Simulation summary

DFT (r2SCAN) gives Hf2TaGa2 (space group P4/mbm) a Ta spin moment magnitude (with SOC) of 0.36 Bohr magnetons.

r²SCAN+U gives Sr$_{2}$TaVO$_{6}$ (space group #87) a V spin moment magnitude (with SOC) of 1.47 Bohr magnetons.